YIr₂CuB (P4/mmm) / DFT-r2SCAN / bulk modulus 196 GPa
Al₂SbAs (P-42₁m), m/n superlattice, m = 2, n = 2 / DFT-HSE06 / mass per unit volume 3.823 g cm⁻³ / average nearest-neighbor distance ⟨dNN⟩ 2.505 angstrom / unit cell dimension a 7.192 angstrom / c-axis length 8.417 angstrom / mean interatomic distance between arsenic and its 4 nearest neighbouring atoms 2.479 angstrom / mean interatomic distance between antimony and its 4 nearest neighbouring atoms 2.657 angstrom
RbPbBr3 (Pnma) / r²SCAN+rVV10 / hull distance 2 meV per atom / crystal binding energy relative to isolated atoms 3.13 eV atom⁻¹ / mass per unit volume 5.11 g cm⁻³ / formation energy E_f calculated with spin–orbit coupling (SOC) -1.400 eV atom⁻¹
Zn2Sn2SbP3 (C2) / r²SCAN + spin-orbit coupling (remark: The undoped crystal's own electrons and holes change the coefficient by 10 μV/K or more up to 10¹⁸ per cm³ at 900 K, and the second set's often at heavier doping and lower temperature too. Those values hang on the gap, and on giving electrons and holes the same relaxation time. r2SCAN usually makes a gap too narrow. HSE06 gives these bands a gap of 1.00 eV) / intrinsic S(600 K) along the σ_max axis -132 μV/K / intrinsic S(900 K) along the σ_max axis -84 μV/K / Seebeck coefficient S of the undoped material at 600 K along the axis of second-highest conductivity -312 μV/K / Seebeck coefficient S of the undoped material at 900 K along the axis of second-highest conductivity -188 μV/K / 600 K undoped thermopower along the axis of third-highest σ -469 μV/K / 900 K undoped thermopower along the axis of third-highest σ -272 μV/K
FrBa₂Zn₂F₉ (R3m) / r²SCAN shifted to the HSE06 gap / absorption threshold for vertical transitions at α = 1 μm⁻¹ 7.74 eV / theoretical excess of the optical onset over the energy gap 0.57 eV / absorption threshold for vertical transitions at α = 10 μm⁻¹ 8.78 eV / coefficient of direct absorption for 589 nm light 0.00 per μm / ideal solar cell efficiency η (thickness L = 0.5 μm, direct absorption) 0.0 %
silicon arsenide (Cmc2₁) / r²SCAN+rVV10 shifted to the HSE06 gap / theoretical excess of the optical onset over the energy gap 0.41 eV / absorption threshold for vertical transitions at α = 10 μm⁻¹ 2.82 eV / coefficient of direct absorption for 589 nm light 0.28 per μm / ideal solar cell efficiency η (thickness L = 0.5 μm, direct absorption) 14.4 %
non-crystalline silicon germanium aluminum oxide (Ge/(Si+Ge+Al) = 0.12, Al/(Si+Ge+Al) = 0.1) / r²SCAN+rVV10 (remark: a learned potential made the glass) / dens. 2.42 g cm⁻³
NiCuAuZn (F-43m) / DFT-r2SCAN / bare intraband plasma frequency ħω_p 7.28 eV / −ε′/ε″ (633 nm) 0.22 / solar absorptivity of the opaque material 31 % / T_lum (film thickness 10 nm) 25 % / avg. Im ε_inter for λ from 800 to 2500 nm 11
ZnIn6Al2SnN10 (P21) / DFT-r2SCAN / formation energy from the elements -0.39 eV atom⁻¹
Ba₄Zn₃Al (Pmm2), shear strain of +0.75% between the [100] and [001] directions / BEEF-vdW / near-Fermi-level density of states (DOS, window half-width ≈ 0.2 eV) 0.806 states/eV per atom
CoNi₂Ga₃ (P4/mmm) / DFT-r2SCAN / unit cell dimension a 2.813 angstrom / c-axis length 8.938 angstrom / mass per unit volume 9.050 g cm⁻³ / average nearest-neighbor distance ⟨dNN⟩ 2.480 angstrom
SrFe2OS2 (Pmmn) / DFT-r2SCAN / maximum phonon frequency 647 cm^-1 / DOS-weighted average phonon frequency ωav 228 cm^-1 / Debye temperature θD from the average phonon frequency 437 K / largest phonon band gap 114 cm^-1 / zero-point energy 42.4 meV per atom / gravimetric heat capacity at constant volume (298 K) 0.474 kJ/(kg K)
KCuO (I4/mmm) / r²SCAN + spin-orbit coupling (remark: The undoped crystal's own electrons and holes change the coefficient by 10 μV/K or more up to 10¹⁸ per cm³ at 900 K, and the second set's often at heavier doping and lower temperature too. Those values hang on the gap, and on giving electrons and holes the same relaxation time. r2SCAN usually makes a gap too narrow; The holes are so heavy that they may hop rather than move in bands, which the calculation assumes) / intrinsic Seebeck coefficient at 900 K with DOS scattering -919 μV/K
K₂PO₂N (Cmcm) / DFT-HSE06 / theoretical minimum direct band gap 4.54 eV / theoretical electronic band gap Eg with SOC included 4.54 eV
MgHfTa (Cmme) / DFT-r2SCAN / number of interstitial electrons per formula unit 0.07
Ba₂Mn₂Bi₂O (P6₃/mmc) / r²SCAN+rVV10 / maximum on-site magnetic moment 3.66 μ_B / saturation magnetization 0.00 T / energetic preference for ferromagnetism over the lowest-lying alternative ordering -97 meV per magnetic atom